Simulation summary

[PET-MAD-S 1.6 (machine-learned potential)] Au7CdAg2 (C2/m): unit cell volume (Z = 2) = 358.1 Å³, volume per atom = 17.90 Å³
[optPBE-vdW] monoclinic C4H8N2Se4 (C2/m): unit cell volume = 581.7 Å³, number of formula units Z = 2
[PET-OMat-S (machine-learned potential)] hexagonal TaNbN2 (tantalum niobium nitride) (P-6): unit cell volume = 140.3 Å³, number of formula units Z = 3
[DFT (PBEsol)] tetragonal EuPb3 intermetallic (P4/mmm): unit cell volume = 113.9 Å³, number of atoms in the cell = 4